Formula & Symmetry & Functional & Effective longitudinal optical phonon frequency [meV] \\
\hline
Sn$_{4}$OF$_{6}$ & P2$_{1}$2$_{1}$2$_{1}$, orthorhombic & r2SCAN & 37 \\
half-Heusler DyPtSb & - & r2SCAN & 17 \\
Bi$_{2}$W$_{2}$O$_{9}$ & Pbcn, orthorhombic & r2SCAN & 56 \\
Sr2NbWN5 & Cmc21 & r2SCAN & 52 \\